DFT results

| Crystal | Space group | Method | Result |
|---|---|---|---|
| Hf2Pb2CGe3 | Pmm2 | HSE06 | conventional cell volume (8 atoms) 207.3 Å³ |
| CsCl-type YbRu | - | r2SCAN | unit cell volume 36.96 Å³; number of formula units Z 1 |
| CaMg | Pnma | r2SCAN | cell volume V 249.8 Å³; number of atoms in the cell 8; volume per atom 31.23 Å³ |
| ScZrF6 | Fm-3m | MS0 | cell volume V 565.1 Å³; number of atoms in the cell 32 |
| L12 AuCu3 | Pm-3m | PBEsol | unit cell volume 51.22 Å³; number of atoms in the cell 4 |
| CuZr5S10 | P1 | r2SCAN | unit cell volume 354.4 Å³; number of atoms in the cell 16 |
| ilmenite-type zinc metagermanate | R-3 | r2SCAN | conventional cell volume (hexagonal axes, Z = 6) 296.3 Å³ |
| HgSnZn2Te4 | I-4 | r2SCAN | unit-cell volume 545.9 Å³; number of atoms in the cell 16 |
| Ti5Cu3 | P4/mmm | r2SCAN+rVV10 | volume of the conventional unit cell 118.9 Å³; number of atoms in the cell 8; volume per atom 14.86 Å³ |
| Sn2Zn2SeTe3 | Cmmm | PBEsol | unit cell volume 412.9 Å³; number of atoms in the cell 16 |
| Ge2BiSb3Te8 | Pm | rev-vdW-DF2 | unit cell volume 442.3 Å³; number of formula units Z 1 |
| strontium zinc oxide | P3_121 | r2SCAN | conventional cell volume 182.2 Å³; number of atoms in the cell 12 |